Calculated properties

Sb2Te3 in Pnma by r2SCAN+rVV10 → conventional cell volume 673.4 Å³, number of atoms in the cell 20, volume per atom 33.67 Å³
tetragonal Ca₃Sn₂ in P4/mbm by r²SCAN → cell volume V (10 atoms) 315.0 Å³, volume per atom 31.50 Å³